Simulation summary

Within r2SCAN, the copper zinc indium sulfide CuZn$_{3}$InS$_{5}$ in P1 is found to have a G-modulus of 31.7 GPa, an E-modulus of 83.5 GPa, a Poisson ratio of 0.32, a ρ$_{calc}$ of 4.39 g/cm3, a bulk modulus B of 75.8 GPa and a universal anisotropy of 0.24.
Within r2SCAN, the silver manganese sulfide AgMn$_{2}$S$_{4}$ in P2/m is found to have a ρλ figure of merit along the worst transport axis of 40.5 ×10⁻¹⁶ Ω m² and a transport spin polarisation of 100 %.
Within r²SCAN+rVV10, the bismuth scandium telluride BiSc$_{4}$Te$_{3}$ in I4/mmm is found to have a ρ$_{calc}$ of 6.27 g/cm3, an energy relative to competing phases of 56 meV per atom, an E$_{coh}$ of 4.55 eV atom⁻¹ and an electronic DOS g(E$_{F}$) of 0.62 per eV per atom.
Within EAM (force field), ZrNi2Cu in I-4m2 is found to have a B$_{0}$ of 122 GPa.
Within r²SCAN + SOC, the strontium platinum oxide Sr$_{2}$Pt$_{3}$O$_{8}$ in C2/m (remark: The undoped crystal's own electrons and holes change the coefficient by 10 μV/K or more up to 10¹⁸ per cm³ at 900 K, and the second set's often at heavier doping and lower temperature too. Those values hang on the gap, and on giving electrons and holes the same relaxation time. r2SCAN usually makes a gap too narrow. HSE06 gives these bands a gap of 2.90 eV) is found to have a conductivity-to-relaxation-time ratio (undoped, most conductive direction, 900 K) of 0.0013 ×10¹⁸ per Ω m s, an undoped σ/τ along the second-best conducting axis at 900 K of 0.0011 ×10¹⁸ per Ω m s and an undoped electrical conductivity over relaxation time along the third principal axis at 900 K of 0.00065 ×10¹⁸ per Ω m s.
Within r2SCAN, the Ca-Au-Zn compound Ca$_{2}$Au$_{5}$Zn$_{4}$ in Immm is found to have a bare plasma frequency ω$_{pl}$ of 4.54 eV, a Fermi-surface rms average of v$_{F}$ of 6.66 ×10⁵ m/s, an electrical resistivity times electron MFP of 17.4 ×10⁻¹⁶ Ω m², a minimum unscreened plasma frequency of 3.52 eV, an ω$_{p}$,max of 5.60 eV and a ρ$_{0λ}$ along the best axis of 12.8 ×10⁻¹⁶ Ω m².
amorphous Al0.5B0.5O0.91N0.39 on GaN was studied in r²SCAN with hybrid band edges (remark: a learned potential made the glass), where its valence-band offset ΔE$_{v}$ (barrier for holes) equals 0.308 eV.
Within r2SCAN, YMgRhIn3 in Pmma is found to have a cell volume per atom of 21.6 Å³ per atom.
the Fe-Co-Mn compound Fe$_{3}$CoMn$_{2}$ in P4/mmm was studied in SevenNet-l3i5 (machine-learned potential), where its lowest Γ-point phonon frequency excluding acoustic modes (imaginary reported as negative) equals 74.29 cm-1.
the zirconium selenide ZrSe$_{2}$ in R$\bar{3}$m was studied in r²SCAN+rVV10, where its convex hull distance ΔE$_{hull}$ equals 10 meV per atom, its E$_{coh}$ equals 5.35 eV atom⁻¹ and its ρ$_{calc}$ equals 5.23 g/cm3. Experimentally, ZrSe2 (P-3m1) has a cohesive energy of 5.09 eV per atom (heats of formation). Experimentally, ZrSe2 (hexagonal, P-3m1) has a density of 5.48 g/cm³.
Within MS-B86bl, B2 MgY in Pm$\bar{3}$m is found to have a density of states N(E) averaged over approximately E$_{F}$ ± 0.2 eV of 1.200 states/eV per atom and a ⟨v$_{F}$⟩ of 3.307 10⁵ m/s.
Within HSE06, ScBi in P63/mmc is found to have a calculated band gap of 0.00 eV.
Within r²SCAN+rVV10, Sn$_{4}$Sb$_{2}$P in R$\bar{3}$m is found to have a density of states at the Fermi energy including spin-orbit interaction of 0.31 per eV per atom.
Within r²SCAN + SOC, ZnGaSnSb3 in Imm2 (remark: The undoped crystal's own electrons and holes change the coefficient by 10 μV/K or more up to 10¹⁹ per cm³ at 300 K, up to 10²⁰ at 600 K and up to 10²⁰ at 900 K, and the second set's often at heavier doping and lower temperature too. Those values, of which some even have their sign reversed, hang on the gap, and on giving electrons and holes the same relaxation time. r2SCAN can close a real gap) is found to have an intrinsic electrical conductivity in the a direction divided by the relaxation time at room temperature of 0.73 ×10¹⁸ per Ω m s, an intrinsic electrical conductivity in the a direction divided by the relaxation time at 600 K of 3.2 ×10¹⁸ per Ω m s, an intrinsic electrical conductivity in the a direction divided by the relaxation time at 900 K of 7.2 ×10¹⁸ per Ω m s, an undoped conductivity σ along lattice vector b divided by scattering time τ at room temperature of 1.1 ×10¹⁸ per Ω m s, an undoped conductivity σ along lattice vector b divided by scattering time τ at 600 K of 4.3 ×10¹⁸ per Ω m s and an undoped conductivity σ along lattice vector b divided by scattering time τ at 900 K of 8.9 ×10¹⁸ per Ω m s.
Within rVV10, the tantalum platinum sulfide TaPtS$_{4}$ in P2/m (P = 2 GPa) is found to have a cell volume per atom of 19.6 Å³ per atom.
K2MoO2S2 in C2/c was studied in r²SCAN+rVV10, where its single-crystal elastic constant C46 equals 2.0 GPa.
the Sc-Au-In compound Sc$_{6}$AuIn$_{5}$ in Cmmm was studied in r2SCAN, where its average Bader volume of Sc equals 13.2 Å³, its average Bader volume of Au equals 30.9 Å³ and its average Bader volume of In equals 30.0 Å³.
Within r2SCAN, KCaBO$_{3}$ in C2/m is found to have an average Bader charge of K of 0.84 e, an average Bader charge of Ca of 1.61 e, an average Bader charge of B of 2.38 e and an average Bader charge of O of -1.61 e.
A (01$\bar{1}$5)-oriented surface of 3R-AgInO$_{2}$ (outermost layer half a plane of Ag, subsurface O) was studied in r2SCAN, where its E$_{surf}$ equals 1.01 J m⁻².
AgSbP$_{2}$S$_{6}$ in P$\bar{1}$ was studied in r²SCAN+rVV10, where its hole effective mass along a direction 3° from [1$\bar{1}$0] equals 1.0 m0, its hole effective mass along a direction 11° from [110] equals 3.4 m0 and its hole eff. mass (7° from c) equals 7.3 m0.
the hafnium titanium carbide HfTi$_{2}$C$_{2}$ in R$\bar{3}$m was studied in r2SCAN, where its net magnetic moment μ equals 0.00 μB/atom.
Within r2SCAN, the barium ruthenium germanide BaRu$_{2}$Ge$_{2}$ in Fddd is found to have a longest Ba bond length in the first coordination shell of 3.738 Å.
Within r2SCAN, the Hf-Au-Al compound HfAuAl in F$\bar{4}$3m (temperature: 300 K) is found to have a lattice contribution to the thermal conductivity of 30 W/mK, an isotopically pure lattice thermal conductivity of 30 W/mK, a lattice thermal conductivity including grain-boundary scattering (100 nm grains) of 11 W/mK, a phonon thermal diffusivity of 16 mm²/s, a volumetric specific heat at constant volume of 1.91 MJ/(m³ K) and an anharmonic linewidth/frequency (heat-capacity-weighted, %) of 0.21.
the Sc-Mo compound ScMo$_{2}$ in P6$_{3}$/mmc was studied in r2SCAN, where its B$_{0}$ equals 165 GPa.